| Compound | Space group | System | Functional | Remark | Result |
|---|---|---|---|---|---|
| Zr8CuAgGa2 | P422 | - | PET-OMat-S (machine-learned potential) | - | isotropic aggregate VS 1.931 km s⁻¹; Debye temperature from elastic constants 237.3 K |
| hafnium titanium telluride (HfTi₂Te₆) | P3̄1m | biaxially strained by -1% in the (0001) plane | r2SCAN+D3(BJ) | without LO-TO splitting | ω_max(Γ) 255 1/cm |
| GaCdON | Pca2₁ | temp. 300 K | r2SCAN meta-GGA | - | frequency below which phonons contribute 50% of κL 54 1/cm; frequency below which phonons contribute 90% of κL 172 1/cm |
| neptunium osmium silicide (NpOsSi) | Pnma | - | r2SCAN meta-GGA | - | avg. Bader vol. (Np) 19.1 Å3; avg. Bader vol. (Os) 21.0 Å3; avg. Bader vol. (Si) 13.4 Å3 |